Within r2SCAN meta-GGA, PdAu$_6$Ga (I4/mmm) is found to have a DOS at E$_F$ with SOC of 0.29 per eV per atom.
Within r2SCAN meta-GGA, CaHf$_2$Zn$_9$ (R$\bar{3}$m) is found to have a DOS at E$_F$ with SOC of 0.44 per eV per atom and a cohesive energy per atom with spin-orbit coupling (SOC) of 2.55 eV/atom.
La$_2$MgAu$_3$Sn$_4$ (P$\bar{4}$m2) was studied in r2SCAN meta-GGA, where its DOS at E$_F$ with SOC equals 0.34 per eV per atom.
Within r2SCAN+U+rVV10, Na$_2$MnI$_5$ (Cm) is found to have a DOS at E$_F$ with SOC of 0.23 per eV per atom.
ScHf$_2$Zr$_8$ (P$\bar{1}$) was studied in r2SCAN meta-GGA, where its DOS at E$_F$ with SOC equals 1.11 per eV per atom and its cohesive energy per atom with spin-orbit coupling (SOC) equals 5.43 eV/atom.
Within r2SCAN meta-GGA, Ba2AgAu (P21/m) is found to have a DOS at E$_F$ with SOC of 0.61 per eV per atom.
Within r2SCAN+rVV10, Ba$_2$SbS$_3$ (Immm) is found to have a DOS at E$_F$ with SOC of 0.18 per eV per atom.
TaRu5 (Cmmm) was studied in r2SCAN meta-GGA, where its DOS at E$_F$ with SOC equals 0.92 per eV per atom and its cohesive energy per atom with spin-orbit coupling (SOC) equals 6.44 eV/atom.
Ba2CaPaO6 (P21/c) was studied in r2SCAN meta-GGA, where its DOS at E$_F$ with SOC equals 0.62 per eV per atom.
Within r2SCAN meta-GGA, Pd$_5$Bi (C2/m) is found to have a DOS at E$_F$ with SOC of 0.47 per eV per atom.
Within r2SCAN meta-GGA, ScPt$_5$Al$_2$ (I4/mmm) is found to have a DOS at E$_F$ with SOC of 0.18 per eV per atom and a cohesive energy per atom with spin-orbit coupling (SOC) of 5.72 eV/atom.
Hf2Co17 (R-3m) was studied in r2SCAN meta-GGA, where its DOS at E$_F$ with SOC equals 0.70 per eV per atom and its cohesive energy per atom with spin-orbit coupling (SOC) equals 4.84 eV/atom.
Within r2SCAN meta-GGA, CuSn$_2$S$_4$ (Fd$\bar{3}$m) is found to have a DOS at E$_F$ with SOC of 0.41 per eV per atom.
LaPtGe$_2$ (Immm) was studied in r2SCAN meta-GGA, where its DOS at E$_F$ with SOC equals 0.30 per eV per atom.
Within r2SCAN meta-GGA, Yb2W2C3 (C2/m) is found to have a DOS at E$_F$ with SOC of 1.62 per eV per atom.
Within r2SCAN meta-GGA, Sc$_8$Te$_4$Se$_3$S (R$\bar{3}$m) is found to have a DOS at E$_F$ with SOC of 0.43 per eV per atom.